Simulation summary

AgCu3In4Te8 (space group #1) was studied in r2SCAN, where its bandgap temperature coefficient dE_g/dT at 300 K equals -0.20 meV/K, its zero-point motion correction to the bandgap equals -27 meV, its band-gap renormalisation ΔE_g at T = 300 K equals -70 meV, its E_g(300 K) − E_g(0 K) equals -43 meV and its mean optical dielectric constant equals 11.40.